## Mo0.5Sn0.5Ni3 in Pmmn, random alloy
DFT-r2SCAN results
alloy mixing energy E_mix: 20.6 meV per atom
symmetric Margules parameter W: 0.330 eV per shared site
ρ: 9.78 g/cm3
(V − V_Vegard)/V_Vegard: 0.0 %